Calculated properties

cubic ZrCu4Sn [F-43m]
functional: HSE06
unit cell volume: 362.2 Å³
number of formula units Z: 4